Simulation summary

| Crystal | Symmetry | Functional | Conventional cell volume (Z = 2) [Å³] |
|---|---|---|---|
| cubic Sr4Ga6O12Te | I-43m | r2SCAN meta-GGA | 889.6 |